Q: What does r2SCAN give for Ni3Sn-type Mg0.75Cd0.25?
A: The hyperbolic window width is 0.00 eV and the average imaginary part of the interband relative permittivity (800–2500 nm) is 77.